{"compound": "film of boron(011̄2) on hafnium oxide (001) [Pbca]", "method": "r²SCAN+rVV10 with HSE06 band edges", "VBO (B relative to HfO₂) [eV]": 3.69, "CBO (B relative to HfO₂) [eV]": -0.269}
{"compound": "P42/mnm MgH2(100) on Fddd RuGa2(111)", "method": "r²SCAN+rVV10 with HSE06 band edges", "VBO (MgH₂ relative to RuGa₂) [eV]": -3.62, "CBO (MgH₂ relative to RuGa₂) [eV]": 0.67}
{"compound": "P-4m2 Si3Ge(112) [diamond structure (110)] on F-43m YPtSb(110)", "method": "r²SCAN+rVV10 with HSE06 band edges", "VBO (Si₃Ge relative to YPtSb) [eV]": -0.707, "CBO (Si₃Ge relative to YPtSb) [eV]": -0.524}
{"compound": "P-4m2 AlInAs2(100) [zincblende (110)] on P-4m2 AlInP2(100) [zincblende (110)]", "method": "DFT-HSE06", "remark": "not checked against measurements", "VBO (AlInAs₂ relative to AlInP₂) [eV]": 0.56, "CBO (AlInAs₂ relative to AlInP₂) [eV]": -0.22}
{"compound": "film of trigonal silica(101̄0) on aluminum fluoride (0001), coincidence cell 3", "method": "r²SCAN+rVV10 with HSE06 band edges", "VBO (SiO₂ relative to AlF₃) [eV]": 2.27, "CBO (SiO₂ relative to AlF₃) [eV]": -0.608}
{"compound": "film of potassium chloride (110) on cubic cadmium selenide (110), coincidence cell 3", "method": "r²SCAN+rVV10 with HSE06 band edges", "VBO (KCl relative to CdSe) [eV]": -2.66, "CBO (KCl relative to CdSe) [eV]": 2.54}
{"compound": "film of zinc oxide (101̄0) on hafnium oxide (001) [Pbca]", "method": "r²SCAN+rVV10 with HSE06 band edges", "VBO (ZnO relative to HfO₂) [eV]": 1.71, "CBO (ZnO relative to HfO₂) [eV]": -1.78, "experimental value": "the interface of HfO2 with ZnO: conduction band offset = 2.29 eV (HfO2's edge is the higher)"}
{"compound": "film of beryllium telluride (110) on rhombohedral barium titanate (112̄0), coincidence cell 2", "method": "r²SCAN+rVV10 with HSE06 band edges", "VBO (BeTe relative to BaTiO₃) [eV]": 3.22, "CBO (BeTe relative to BaTiO₃) [eV]": 1.94}